r²SCAN with HSE06 band edges gives Sn on the Al site in Al4SnO7 (Pmn21) (site 4b, x/a = 0.24, y/b = 0.67, z/c = 0.01) a zero-phonon line (ZPL) for hole capture at q = -1 of 2.51 eV and a ΔE_b (classical, nonradiative hole capture, q = -1) of 0.03 eV.
r²SCAN with HSE06 band edges gives a C-for-N substitution in NaLiB2N2H10 (P-1) (Wyckoff position 2i (0.49, 0.22, 0.12)) a zero-phonon line (ZPL) for hole capture at q = -1 of 3.75 eV, a reorganisation energy λ for hole capture by a centre of charge -1 of 1.49 eV, a mean energy of the phonons coupled to hole capture by a centre of charge -1 of 104 meV, a Huang–Rhys factor (lower bound) for hole capture in the -1 charge state of 14.3, a ΔE_b (classical, nonradiative hole capture, q = -1) of 0.86 eV and a luminescence band maximum for radiative capture of a hole by the defect with charge -1 of 2.27 eV.